Calculated properties

Calculations on La6N4SeS in C2/m with DFT-HSE06 yield an electronic density of states near the Fermi level (within about 0.4 eV) of 0.194 states/eV per atom.